Simulation summary

formula  theory  remark  electron barrier [eV]  hole barrier [eV]
rhombohedral perovskite LaCuO₃(11-20)/rhombohedral LaAlO₃(10-14)  r2SCAN+rVV10 with HSE06 band edges  this method failed a lab check: a barrier's change between two metals on one substrate  3.50  1.74